Calculated properties

We ran DFT-r2SCAN on CaAuGe (Imm2, #44) and found that its nearest-neighbour Au–Ge distance is 2.63 Å, its nearest-neighbour Ca–Au distance is 3.07 Å and its nearest-neighbour Ca–Ge distance is 3.07 Å. When Ti3ReNi2 (P4/mmm, #123) (under uniaxial strain of +3% in the [100] direction) is calculated with r2SCAN+rVV10, the volume is 14.0 Å³ per atom. When mobile electrons in AgAl3As2Te2 (P-4m2, #115) is calculated with HSE06 with spin–orbit coupling, the maximum PF/τ at room temperature with a Seebeck coefficient of at least 100 μV/K in magnitude is 4.4 ×10¹⁰ W/(m K² s) and the maximum PF/τ at 600 K with a Seebeck coefficient of at least 100 μV/K in magnitude is 12 ×10¹⁰ W/(m K² s). When Rb5AuCl4 (I4/mmm, #139) is calculated with r2SCAN+rVV10 shifted to the HSE06 gap, the static index of refraction (electronic only) is 1.70, the high-frequency dielectric constant is 2.88, the refractive index at 589 nm is 1.75, the optical anisotropy Δn in the long-wavelength limit is 0.022, the double refraction for 589 nm light is 0.040 and the Abbe number V_d is 15. We ran DFT-r2SCAN on rutile TiO2 (P42/mnm) (remark: doubtful: two programs disagree under PBEsol) and found that its static dielectric constant ε_0 is 488.5. Experimentally, TiO2 (P42/mnm) has a static permittivity of 96 (rutile). When a statistically disordered mixed crystal of Sr3Al2Sn1.5Si0.5 (Immm, #71) is calculated with DFT-r2SCAN, the ΔH_f is -0.58 eV atom⁻¹. When BeTe(110) covered by AuSn is calculated with r2SCAN with HSE06 band edges (remark: this method failed its lab check), the φ_Bn is 1.82 eV and the φ_Bp is 0.59 eV. We ran DFT-r2SCAN on La2Ru2Al (Immm, #71) and found that its PDOS(E_F) of lanthanum 5d orbitals per eV per atom of La is 0.45, its PDOS(E_F) of lanthanum 4f orbitals per eV per atom of La is 0.055, its PDOS(E_F) of ruthenium 4d orbitals per eV per atom of Ru is 0.45 and its PDOS(E_F) of aluminum 3p orbitals per eV per atom of Al is 0.28. We ran HSE06 with spin-orbit coupling where it matters, over all directions on In4Se3 (Pnnm, #58) and found that its conduction-band effective mass is 0.16 m_e. When Ta4AlC3 MAX phase is calculated with PBE+D3 (remark: the same as without the splitting, since it is a metal in PBE+D3), the top Γ-point phonon frequency ν_max with the long-range dipole-dipole (LO-TO) correction is 691 cm^-1. When a neutral O vacancy defect in ZrV2O7 (Pa-3, #205) (Wyckoff position 24d at (0.06, 0.71, 0.41), in the O-rich limit) is calculated with DFT-r2SCAN, the unrelaxed E_form is 5.78 eV and the change in total magnetic moment is 2 μ_B. We ran DFT-r2SCAN on La2Co5Zn12 (R-3m, #166) and found that its PDOS(E_F) of lanthanum 5d orbitals per eV per atom of La is 0.78, its PDOS(E_F) of lanthanum 4f orbitals per eV per atom of La is 0.079, its PDOS(E_F) of cobalt 3d orbitals per eV per atom of Co is 0.73 and its PDOS(E_F) of zinc 3d orbitals per eV per atom of Zn is 0.010. When FeN (P63mc) is calculated with DFT-r2SCAN, the G is 58 GPa and the E is 156 GPa. We ran r2SCAN+rVV10 with HSE06 band edges on Al on the Sn site in Ag2BeSnSe4 (I-4, #82) (at the chemical potential limit most favorable to the defect) and found that its E_form at the VBM (q = 0) is 0.84 eV and its E_form at the VBM (q = -1) is 0.90 eV. When holes in WSeS (P-6m2) is calculated with r2SCAN with spin–orbit coupling (remark: The undoped crystal's own electrons and holes change the coefficient by 10 μV/K or more up to 10¹⁸ per cm³ at 600 K and up to 10¹⁹ at 900 K, and the second set's often at heavier doping and lower temperature too. Those values hang on the gap, and on giving electrons and holes the same relaxation time. r2SCAN usually makes a gap too narrow. HSE06 gives these bands a gap of 0.98 eV), the thermoelectric power (TEP) at 600 K with doping of 1e+18 per cubic centimetre is 560 μV/K, the thermoelectric power (TEP) at 600 K with doping of 1e+19 per cubic centimetre is 378 μV/K, the thermoelectric power (TEP) at 600 K with doping of 1e+20 per cubic centimetre is 190 μV/K and the thermoelectric power (TEP) at 600 K with doping of 1e+21 per cubic centimetre is 54 μV/K. We ran DFT-r2SCAN on TbMgAg (P-62m) (remark: 4f moments left out) and found that its net magnetic moment μ is 0.00 μB per atom.